Computed values

We ran PET-OMat-S (machine-learned potential) on BeMg3STe3 (space group R3m) and found that its volume of the conventional unit cell (hexagonal axes) is 679.1 Å³ and its number of formula units Z is 3.
We ran DFT-LDA on intermetallic Ca3MgAg2 (space group P4/mmm, tetragonal) and found that its volume of the conventional unit cell (Z = 1) is 150.6 Å³.
We ran MACE-MPA-0 (machine-learned potential) on zinc-blende HgTe and found that its volume of the conventional unit cell (Z = 4) is 296.5 Å³.
We ran PET-MAD-S 1.6 (machine-learned potential) on the indium gallium aluminum arsenide InGa2Al2As5 (space group I-4m2, tetragonal) and found that its volume of the conventional unit cell (20 atoms) is 478.7 Å³.